Formula; Space group; System; Functional; Result
PdK4As2S8; P-1; -; r2SCAN+rVV10; electron effective mass m* 1.60 mₑ
CoMgTe3; P-3; -; r2SCAN+rVV10; mean atomic volume 27.0 A^3/atom
Cs2MgCl4; Pnma; -; HSE06 hybrid DFT; "optical dielectric constant 2.45; index of refraction (n) 1.56; birefringence Δn 0.016; below-gap reflectance 0.048; electronic polarizability α_e 18.1 Å³ per formula unit"
AgAuIn2; Amm2; -; PET-OMat-S (machine-learned potential); frequency of the lowest Γ-point optical mode (negative values denote imaginary frequencies) 41.08 cm^-1
BiSb3Te6; R3m; -; r2SCAN+rVV10; "ρ 6.66 g/cm^3; ΔE vs. competing phases -3 meV per atom; atomisation energy per atom 2.76 eV/atom"
NbW2; Cmcm; (100) plane strained biaxially by -1.2%; GGA-PBEsol; "electronic DOS in a window of about ±0.2 eV centered on the Fermi energy 0.406 states/eV per atom; elastic strain energy 7.562 meV per atom; half-trace of the in-plane stress tensor (compression negative) -6.279 GPa"
ScCs2Br5; P4/mmm; -; GGA-PBEsol; computed E_gap 2.70 eV
Rb2O2H2SeCl4; Cmc21; -; r2SCAN meta-GGA; "electric field gradient (EFG) V_zz at rubidium nuclei -1.18 ×10²¹ V/m²; EFG asymmetry parameter η at the Rb site 0.59; Rb quadrupolar coupling magnitude 3.80 MHz; highest ν_NQR(Rb) 2.01 MHz; electric field gradient (EFG) V_zz at selenium nuclei -31.8 ×10²¹ V/m²; EFG asymmetry parameter η at the Se site 0.01"